Simulation summary

With DFT-r2SCAN, we obtain for ScZnAgF6 (space group P-31c) an Ag root mean square displacement (1D RMSD) at 0 K of 0.049 Å, a Zn root mean square displacement (1D RMSD) at 0 K of 0.048 Å, a Sc root mean square displacement (1D RMSD) at 0 K of 0.049 Å and a F root mean square displacement (1D RMSD) at 0 K of 0.070 Å.
With r2SCAN+rVV10, we obtain for amorphous hafnium zirconium oxynitride (Zr/(Hf+Zr) = 0.46, N/(N+O) = 0.5) (remark: a learned potential made the glass) an ε_∞ of 6.40 and a zero-frequency dielectric constant of 30.5.